CsBa3CN5F4 in P-42m
functional: r2SCAN+rVV10
magnetic moment: 0.00 μ_B/atom

VCa3O4 in Pm-3m
functional: r2SCAN+U
magnetic moment: 0.00 μ_B/atom

Co3Fe5 in Im-3m
functional: r2SCAN meta-GGA
magnetic moment: 2.38 μ_B/atom

Sn4Pb2CaBa2 in C2/m
functional: r2SCAN+rVV10
magnetic moment: 0.00 μ_B/atom

Sr4SnSbO in Cmcm
functional: r2SCAN+rVV10
magnetic moment: 0.00 μ_B/atom

SnUO in P4/nmm
functional: r2SCAN meta-GGA
magnetic moment: 0.92 μ_B/atom

Cu6La2CaBa3O14 in Cmm2
functional: r2SCAN meta-GGA
magnetic moment: 0.00 μ_B/atom

GaCoCuSc in F-43m, lattice fixed to that of ScIrCoGa
functional: DFT (PBEsol)
magnetic moment: 0.02 μ_B/atom

RhIr2Fe in I-4m2, at 2 GPa
functional: HSE06 hybrid DFT
magnetic moment: 0.99 μ_B/atom

KCoCl3, (10-10) film, about 12 Å thick (on the ordered crystal's own axes)
functional: DFT (PBEsol)
magnetic moment: 0.60 μ_B/atom

Sc3CuO5 in P-1
functional: r2SCAN meta-GGA
magnetic moment: 0.00 μ_B/atom

Ta3FeN6 in Ia-3
functional: r2SCAN meta-GGA
magnetic moment: 0.00 μ_B/atom

MgYNaF6 in P3
functional: r2SCAN meta-GGA
magnetic moment: 0.00 μ_B/atom

Ru3Ta2 in I4/mmm
functional: r2SCAN meta-GGA
magnetic moment: 0.10 μ_B/atom

Pd2Ge in Pnma
functional: r2SCAN+rVV10
magnetic moment: 0.00 μ_B/atom

Hf5Mn4Ag in P4/mmm
functional: r2SCAN meta-GGA
magnetic moment: 0.50 μ_B/atom

SnPt2U in P6_3/mmc
functional: BEEF-vdW
magnetic moment: 0.59 μ_B/atom

Fe5Ti3 in P4/mmm
functional: r2SCAN meta-GGA
magnetic moment: 0.94 μ_B/atom

Rh3Co2Fe3 in R-3m
functional: r2SCAN meta-GGA
magnetic moment: 2.07 μ_B/atom

SrLa2Rh in R3m
functional: r2SCAN meta-GGA
magnetic moment: 0.00 μ_B/atom

BaPd2F11 in I4/mcm
functional: r2SCAN meta-GGA
magnetic moment: 0.07 μ_B/atom

Ti2ZrN in C2/m
functional: r2SCAN meta-GGA
magnetic moment: 0.00 μ_B/atom

RaIrPtO6 in P-31c
functional: HSE06 hybrid DFT
remark: doubtful: the run may have ended in a false, metastable or unconverged electronic or spin state
magnetic moment: 0.11 μ_B/atom

Fe3PdC in Pm-3m
functional: rSCAN
magnetic moment: 1.74 μ_B/atom

PtLa2Sr in R-3m
functional: r2SCAN meta-GGA
magnetic moment: 0.12 μ_B/atom

CuIrNi14 in Amm2
functional: r2SCAN meta-GGA
magnetic moment: 0.67 μ_B/atom

Ga2SiO5 in Pnma
functional: r2SCAN meta-GGA
magnetic moment: 0.00 μ_B/atom

aluminum sulfide in Imm2
functional: r2SCAN meta-GGA
magnetic moment: 0.00 μ_B/atom

AuAg3F12 in P-1
functional: r2SCAN meta-GGA
magnetic moment: 0.00 μ_B/atom

AlNi3Mn4 in Imm2
functional: r2SCAN meta-GGA
magnetic moment: 1.05 μ_B/atom

VZr11O24 in Pmm2
functional: r2SCAN+U
magnetic moment: 0.03 μ_B/atom

cesium hexafluoromanganate(IV) in P-3m1, (0001) biaxial strain, ε = +1%
functional: DFT (PBEsol)
magnetic moment: 0.33 μ_B/atom